Computed values

Calculations on monoclinic YAu2O4 (C2/c) with r²SCAN yield a cell volume of 360.4 Å³, a number of formula units Z of 4 and a volume per atom of 12.87 Å³. Calculations on monoclinic BaMnBr6 (C2/c) with r²SCAN+U+rVV10 yield a cell volume of 986.2 Å³ and a number of atoms in the cell of 32. Calculations on monoclinic ordered Cs0.5K0.5IO3 (Pm) with GGA-PBEsol yield a cell volume of 182.8 Å³ and a number of atoms in the cell of 10. With GGA-PBE, we obtain for CsCl-type LiPd (Pm-3m) a cell volume of 27.04 Å³ and a number of atoms in the cell of 2. Calculations on CaGd2BeAl2Si2O12 (I41/acd) with r²SCAN yield a cell volume (Z = 8) of 1680 Å³ and a volume per atom of 10.50 Å³. With PET-OMat-S (machine-learned potential), we obtain for BaNa4Y4 (I4/mmm) a cell volume of 642.0 Å³, a number of formula units Z of 2 and a volume per atom of 35.67 Å³. With r²SCAN, we obtain for orthorhombic BaAl2Si2 (Pnma) a cell volume (Z = 4) of 468.6 Å³ and a volume per atom of 23.43 Å³. With LDA, we obtain for Ga3SbAs2 (I-4m2) a cell volume of 288.4 Å³, a number of formula units Z of 2 and a volume per atom of 24.03 Å³. With r²SCAN, we obtain for rhombohedral CaB2S4 (R-3) a cell volume (hexagonal axes, 63 atoms) of 1318 Å³. Calculations on orthorhombic Sr2NiAuAl4 (Amm2) with MACE-MPA-0 (machine-learned potential) yield a cell volume of 352.3 Å³ and a number of formula units Z of 2. Calculations on LuOH (R-3m) with r²SCAN yield a cell volume (hexagonal axes, Z = 6) of 209.9 Å³. Calculations on tetragonal LaPtGa5 (P4/mmm) with GGA-PBEsol yield a cell volume of 135.1 Å³ and a number of atoms in the cell of 7.